First-principles data

| Formula | Space group | Case | Theory | Result | experiment |
|---|---|---|---|---|---|
| CsNaTiO<sub>3</sub> | Cmcm | N<sub>O</sub> center, 8e site (0.29, 0, 0) | r²SCAN with HSE06 band edges | ZPL position for electron capture by a center of charge 0 2.94 eV; relaxation energy for electron capture in charge state 0 1.02 eV; ⟨ħω⟩ (e⁻ capture, initial q = 0) 63 meV; lower bound on the Huang–Rhys factor S for electron capture in charge state 0 16.2; classical nonradiative multiphonon (NMP) barrier for electron capture in charge state 0 0.89 eV; emission maximum assuming radiative electron capture by a center of charge 0 1.91 eV | - |
| La6SbP3S2 | C2/m | - | r²SCAN+rVV10 | E<sub>f</sub> -2.00 eV/atom | - |
| Nb<sub>3</sub>Mo<sub>2</sub>Fe | Cmmm | - | DFT (r2SCAN) | stiffness matrix element C<sub>44</sub> 48.3 GPa; stiffness matrix element C<sub>55</sub> 49.7 GPa; stiffness matrix element C<sub>66</sub> 108 GPa | - |
| monoclinic ruthenium tetraphosphide | - | - | HSE06 + SOC | S (undoped, 900 K) 194 μV K⁻¹ | - |
| Sc<sub>3</sub>ZnN | R-3c | (10-10)-oriented surface, 3.5 Å slab | DFT-PBEsol | specific surface energy 1.67 J m⁻² | - |
| Ga8Al7Ge2SiAs14 | Fmm2 | - | DFT (r2SCAN) | theoretical density 4.49 g/cc; formation energy ΔE<sub>cp</sub> relative to the most competing phases 33 meV/atom; crystal binding energy relative to isolated atoms 3.58 eV/atom; DOS(E<sub>F</sub>) 0.17 per eV per atom | - |
| MgSe | P42/mnm | - | hybrid DFT (HSE06) | computed energy band gap 3.64 eV | MgSe (zincblende, F-43m): band gap = 4.0 eV |
| Ti<sub>4</sub>RuNi<sub>3</sub>Si<sub>4</sub> | Pm | Si<sub>Ti</sub><sup>0</sup> center (site 2 of 4), 24-atom host supercell | DFT (LDA) | average DOS within approximately ±0.4 eV of the Fermi level 0.646 states/eV per atom | - |